Simulation summary

Task: estimate the hybrid DFT (HSE06) result for the Li_{Zn}–N_{O} pair in monoclinic indium gallium zinc oxide [P2/m, #10] (chemically ordered alloy) (remark: Li_Zn–N_O(+4) has rearranged away from the named sites; Li_Zn–N_O(+4) may not be converged).
Answer: spin magnetic moment in the +4 charge state 0 μ_B

Task: estimate the hybrid DFT (HSE06) result for the O_{As}–O_{As} pair in cubic aluminium arsenide (remark: the host may rearrange around O_As–O_As(0)).
Answer: spin magnetic moment in the 0 charge state 0 μ_B

Task: estimate the hybrid DFT (HSE06) result for the Fᵢ–Fᵢ pair in bixbyite indium sesquioxide (remark: F_i–F_i(0) can rearrange into a lower defect; F_i–F_i can rearrange into a lower defect).
Answer: spin magnetic moment in the 0 charge state 2 μ_B

Q: What does hybrid DFT (HSE06) give for a vacancy of Ga next to interstitial H in wurtzite GaN [P63mc] (remark: another spin is within 0.1 eV)?
A: The spin magnetic moment in the +1 charge state is 1 μ_B and the spin magnetic moment in the 0 charge state is 2 μ_B.

Task: estimate the hybrid DFT (HSE06) result for the N_{O}–Hᵢ pair in monoclinic hafnium dioxide [P2₁/c, #14] (remark: the host may rearrange around N_O–H_i(+6); N_O–H_i(+6) may not be converged).
Answer: spin magnetic moment in the +6 charge state 0 μ_B

Q: What does hybrid DFT (HSE06) give for Al_{Zn} in cubic zinc telluride [F4̄3m, #216]?
A: The spin magnetic moment in the +1 charge state is 0 μ_B.

Q: What does hybrid DFT (HSE06) give for the C_{As}–V_{Ga} pair in zinc-blende gallium(III) arsenide (remark: C_As–v_Ga(0) can rearrange into a lower defect; the host may rearrange around C_As–v_Ga(0); C_As–v_Ga can rearrange into a lower defect)?
A: The spin magnetic moment in the 0 charge state is 0 μ_B.

Task: estimate the hybrid DFT (HSE06) result for the Al_{Ga}–N_{O} pair in monoclinic gallia (remark: Al_Ga–N_O(+5) may not be converged; the host may rearrange around Al_Ga–N_O(+5)).
Answer: spin magnetic moment in the +5 charge state 0 μ_B

Q: What does hybrid DFT (HSE06) give for the V_{O}–V_{Sn} pair in rutile stannic oxide [P4₂/mnm, #136] (remark: v_O–v_Sn(+2) can rearrange into a lower defect; the host may rearrange around v_O–v_Sn(+2); a lower state of v_O–v_Sn(+2) may be missing; v_O–v_Sn can rearrange into a lower defect)?
A: The spin magnetic moment in the +2 charge state is 2 μ_B.

Task: estimate the hybrid DFT (HSE06) result for the B_{Al}–Sc_{Al} pair in wurtzite aluminium nitride [P6₃mc, #186].
Answer: spin magnetic moment in the +1 charge state 1 μ_B, spin magnetic moment in the 0 charge state 0 μ_B and spin magnetic moment in the -1 charge state 1 μ_B

Q: What does hybrid DFT (HSE06) give for Cl on O's site next to a vacancy of O in Cu2O [Pn-3m]?
A: The spin magnetic moment in the +1 charge state is 0 μ_B, the spin magnetic moment in the 0 charge state is 1 μ_B and the spin magnetic moment in the -1 charge state is 0 μ_B.

Q: What does hybrid DFT (HSE06) give for Cl on C's site next to P on Si's site in 4H-SiC [P63mc]?
A: The spin magnetic moment in the +3 charge state is 1 μ_B, the spin magnetic moment in the +2 charge state is 0 μ_B, the spin magnetic moment in the +1 charge state is 1 μ_B, the spin magnetic moment in the 0 charge state is 0 μ_B and the spin magnetic moment in the -1 charge state is 1 μ_B.

Q: What does hybrid DFT (HSE06) give for the Si_{Ga}–V_{Ga} pair in zinc-blende gallium(III) phosphide (remark: Si_Ga–v_Ga can rearrange into a lower defect)?
A: The spin magnetic moment in the -1 charge state is 1 μ_B and the spin magnetic moment in the -2 charge state is 0 μ_B.

Q: What does hybrid DFT (HSE06) give for the Bi_{Ge}–V_{Ge} pair in germanium-I (remark: another spin is within 0.1 eV)?
A: The spin magnetic moment in the -1 charge state is 2 μ_B.

Task: estimate the hybrid DFT (HSE06) result for the Mg_{Zr}–V_{O} pair in monoclinic zirconium oxide.
Answer: spin magnetic moment in the 0 charge state 0 μ_B, spin magnetic moment in the -1 charge state 1 μ_B and spin magnetic moment in the -2 charge state 0 μ_B